Computed values

| compound | symmetry | theory | result |
|---|---|---|---|
| Ti3PdN | Cmcm | DFT-r2SCAN | energy above hull 17 meV/atom; cohesive energy 5.69 eV/atom; states at Fermi level 0.69 per eV per atom; unenhanced Sommerfeld coefficient 8.15 mJ/(mol K²); density 6.42 g/cm³ |
| Pd2Al with Ga on 4 of 8 Al sites | - | DFT-r2SCAN | volume change on forming from the elements -8.45 %; heat of formation -0.7456 eV/atom; energy above competing phases 0.0006 eV/atom |